crystal	symmetry	functional	result
Fr₂LiRh₃F₁₂	R3̄m	r²SCAN	average atomic basin volume of francium from Bader analysis 39.8 Å^3; average atomic basin volume of lithium from Bader analysis 3.0 Å^3; average atomic basin volume of rhodium from Bader analysis 12.0 Å^3; average atomic basin volume of fluorine from Bader analysis 13.7 Å^3
C10H15Cl2CrO	P-1	r²SCAN+rVV10	average atomic basin volume of chromium from Bader analysis 8.3 Å^3; average atomic basin volume of hydrogen from Bader analysis 6.5 Å^3; average atomic basin volume of carbon from Bader analysis 9.4 Å^3; average atomic basin volume of oxygen from Bader analysis 16.9 Å^3; average atomic basin volume of chlorine from Bader analysis 30.8 Å^3
Pd6AuTe	Fm-3m	r²SCAN	average atomic basin volume of palladium from Bader analysis 15.4 Å^3; average atomic basin volume of gold from Bader analysis 17.6 Å^3; average atomic basin volume of tellurium from Bader analysis 18.4 Å^3
Ca₅ZnIn₄	P4/mmm	r²SCAN	average atomic basin volume of calcium from Bader analysis 15.6 Å^3; average atomic basin volume of zinc from Bader analysis 34.6 Å^3; average atomic basin volume of indium from Bader analysis 40.7 Å^3
TiNiSi-type YPdAl	-	r²SCAN	average atomic basin volume of yttrium from Bader analysis 15.8 Å^3; average atomic basin volume of palladium from Bader analysis 30.5 Å^3; average atomic basin volume of aluminum from Bader analysis 13.1 Å^3
Sr₃Pd₄Zn₄	Immm	r²SCAN	average atomic basin volume of strontium from Bader analysis 19.5 Å^3; average atomic basin volume of palladium from Bader analysis 27.2 Å^3; average atomic basin volume of zinc from Bader analysis 18.9 Å^3
La₂Ir₃Sn₅	Cmc2₁	r²SCAN	average atomic basin volume of lanthanum from Bader analysis 21.1 Å^3; average atomic basin volume of iridium from Bader analysis 25.1 Å^3; average atomic basin volume of tin from Bader analysis 21.1 Å^3
ZnRu₂(NH₃)₆Br₇	P2₁/m	r²SCAN+rVV10	average atomic basin volume of zinc from Bader analysis 13.6 Å^3; average atomic basin volume of ruthenium from Bader analysis 14.0 Å^3; average atomic basin volume of nitrogen from Bader analysis 14.2 Å^3; average atomic basin volume of hydrogen from Bader analysis 3.7 Å^3; average atomic basin volume of bromine from Bader analysis 36.8 Å^3
SrRhB	P4/nmm	r²SCAN+rVV10	average atomic basin volume of strontium from Bader analysis 29.1 Å^3; average atomic basin volume of rhodium from Bader analysis 17.5 Å^3; average atomic basin volume of boron from Bader analysis 17.6 Å^3
HfGeS	I4/mmm	r²SCAN	average atomic basin volume of hafnium from Bader analysis 13.0 Å^3; average atomic basin volume of germanium from Bader analysis 18.4 Å^3; average atomic basin volume of sulfur from Bader analysis 20.8 Å^3
Ba₃Ag₂As₄	C2/m	r²SCAN+rVV10	average atomic basin volume of barium from Bader analysis 27.3 Å^3; average atomic basin volume of silver from Bader analysis 23.9 Å^3; average atomic basin volume of arsenic from Bader analysis 30.3 Å^3
Li₃BaSb₂	C2/m	r²SCAN+rVV10	average atomic basin volume of lithium from Bader analysis 4.1 Å^3; average atomic basin volume of barium from Bader analysis 30.2 Å^3; average atomic basin volume of antimony from Bader analysis 55.7 Å^3
Cs₃LaAc₂S₆	C2/m	r²SCAN+rVV10	average atomic basin volume of cesium from Bader analysis 38.7 Å^3; average atomic basin volume of lanthanum from Bader analysis 21.9 Å^3; average atomic basin volume of actinium from Bader analysis 25.4 Å^3; average atomic basin volume of sulfur from Bader analysis 36.2 Å^3
TlZn2PuCl8	R-3	r²SCAN+U	average atomic basin volume of thallium from Bader analysis 35.1 Å^3; average atomic basin volume of zinc from Bader analysis 12.5 Å^3; average atomic basin volume of plutonium from Bader analysis 20.6 Å^3; average atomic basin volume of chlorine from Bader analysis 31.3 Å^3
Ti₆Al₂C	Fm3̄m	r²SCAN	average atomic basin volume of titanium from Bader analysis 13.0 Å^3; average atomic basin volume of aluminum from Bader analysis 23.7 Å^3; average atomic basin volume of carbon from Bader analysis 13.8 Å^3
EuMn2O3	P-3m1	r²SCAN+U	average atomic basin volume of europium from Bader analysis 16.2 Å^3; average atomic basin volume of manganese from Bader analysis 10.2 Å^3; average atomic basin volume of oxygen from Bader analysis 12.9 Å^3
La₂PtAu₃Zn₄	P4̄m2	r²SCAN	average atomic basin volume of lanthanum from Bader analysis 22.5 Å^3; average atomic basin volume of platinum from Bader analysis 24.1 Å^3; average atomic basin volume of gold from Bader analysis 25.8 Å^3; average atomic basin volume of zinc from Bader analysis 14.4 Å^3
Mg₆Rh₂Cu	P3̄m1	r²SCAN	average atomic basin volume of magnesium from Bader analysis 6.5 Å^3; average atomic basin volume of rhodium from Bader analysis 43.4 Å^3; average atomic basin volume of copper from Bader analysis 23.6 Å^3
NbNi5Zn2	I4/mmm	r²SCAN	average atomic basin volume of niobium from Bader analysis 12.2 Å^3; average atomic basin volume of nickel from Bader analysis 11.9 Å^3; average atomic basin volume of zinc from Bader analysis 11.3 Å^3
Ag4Zn5Ga2	P2/m	r²SCAN	average atomic basin volume of silver from Bader analysis 17.8 Å^3; average atomic basin volume of zinc from Bader analysis 14.2 Å^3; average atomic basin volume of gallium from Bader analysis 16.1 Å^3
SrCa₂FeH₈	P3̄m1	r²SCAN	average atomic basin volume of strontium from Bader analysis 20.2 Å^3; average atomic basin volume of calcium from Bader analysis 12.8 Å^3; average atomic basin volume of iron from Bader analysis 11.0 Å^3; average atomic basin volume of hydrogen from Bader analysis 10.1 Å^3
Hf₂MnGa₆	C2/m	r²SCAN	average atomic basin volume of hafnium from Bader analysis 15.7 Å^3; average atomic basin volume of manganese from Bader analysis 13.1 Å^3; average atomic basin volume of gallium from Bader analysis 17.6 Å^3
Pb₂O(CO₃)	P2₁2₁2₁	r²SCAN	average atomic basin volume of lead from Bader analysis 25.9 Å^3; average atomic basin volume of carbon from Bader analysis 3.3 Å^3; average atomic basin volume of oxygen from Bader analysis 14.4 Å^3
SnBSe₃	P1	r²SCAN+rVV10	average atomic basin volume of tin from Bader analysis 28.4 Å^3; average atomic basin volume of boron from Bader analysis 6.8 Å^3; average atomic basin volume of selenium from Bader analysis 29.4 Å^3
MgNiPdZn	F4̄3m	r²SCAN	average atomic basin volume of magnesium from Bader analysis 5.1 Å^3; average atomic basin volume of nickel from Bader analysis 15.8 Å^3; average atomic basin volume of palladium from Bader analysis 20.7 Å^3; average atomic basin volume of zinc from Bader analysis 12.9 Å^3
Ta₂VIr	P4₂/mmc	r²SCAN	average atomic basin volume of tantalum from Bader analysis 14.6 Å^3; average atomic basin volume of vanadium from Bader analysis 11.4 Å^3; average atomic basin volume of iridium from Bader analysis 23.3 Å^3
K₂MgAu₄S₄	Ibam	r²SCAN	average atomic basin volume of potassium from Bader analysis 21.7 Å^3; average atomic basin volume of magnesium from Bader analysis 6.1 Å^3; average atomic basin volume of gold from Bader analysis 27.6 Å^3; average atomic basin volume of sulfur from Bader analysis 27.7 Å^3
Sn₃TeSe₈	R3̄m	r²SCAN+rVV10	average atomic basin volume of tin from Bader analysis 16.8 Å^3; average atomic basin volume of tellurium from Bader analysis 21.6 Å^3; average atomic basin volume of selenium from Bader analysis 31.5 Å^3
La2CrAl3	R-3m	r²SCAN	average atomic basin volume of lanthanum from Bader analysis 23.8 Å^3; average atomic basin volume of chromium from Bader analysis 19.7 Å^3; average atomic basin volume of aluminum from Bader analysis 22.6 Å^3
RhPt₃B₂	C2/m	r²SCAN	average atomic basin volume of rhodium from Bader analysis 14.5 Å^3; average atomic basin volume of platinum from Bader analysis 16.8 Å^3; average atomic basin volume of boron from Bader analysis 5.8 Å^3
Ca2Pt4Sn3Sb	P-4m2	r²SCAN	average atomic basin volume of calcium from Bader analysis 15.1 Å^3; average atomic basin volume of platinum from Bader analysis 27.2 Å^3; average atomic basin volume of tin from Bader analysis 21.0 Å^3; average atomic basin volume of antimony from Bader analysis 23.5 Å^3
Rb₂PbCr₂O₈	R3̄m	r²SCAN	average atomic basin volume of rubidium from Bader analysis 23.1 Å^3; average atomic basin volume of lead from Bader analysis 21.2 Å^3; average atomic basin volume of chromium from Bader analysis 7.1 Å^3; average atomic basin volume of oxygen from Bader analysis 15.9 Å^3